Simulation summary

According to r2SCAN+rVV10, KSn(C2O4)F (P21/c) has a magnetic moment of 0.00 μB/formula unit.
According to r2SCAN, Y₂MgCd (Fm3̄m) has a magnetic moment of 0.29 μB/formula unit.
According to r2SCAN, Ti₂Co₂Ga₁₀H (I4mm) has a magnetic moment of 0.00 μB/formula unit.
According to r2SCAN, SrInRuO5 (Pbam) has a magnetic moment of 0.00 μB/formula unit.
At the PBEsol level, Mo₂TcAl₂Si₄ (C222) shows a magnetic moment of 0.00 μB/formula unit.
At the rev-vdW-DF2 level, TlTaS₂ (P6₃/mmc) shows a magnetic moment of 0.00 μB/formula unit.
According to r2SCAN, B2 CoHf (Pm3̄m) (remark: not the ground state) has a magnetic moment of 0.96 μB/formula unit.
According to HSE06, Ba₃Al₃NbSi₂O₁₄ (P321) has a magnetic moment of 0.00 μB/formula unit.
At the r2SCAN level, BaSrCu₃AmO₆ (P4mm) shows a magnetic moment of 0.00 μB/formula unit.
According to PBEsol, Rh₃InN (Pm3̄m) has a magnetic moment of 0.00 μB/formula unit.
At the PBE level, HgSnAs₂ (I4̄2d) shows a magnetic moment of 0.00 μB/formula unit.
At the r2SCAN level, Nd₂ZnSi₃ (Imm2) (remark: 4f moments left out) shows a magnetic moment of 0.00 μB/formula unit.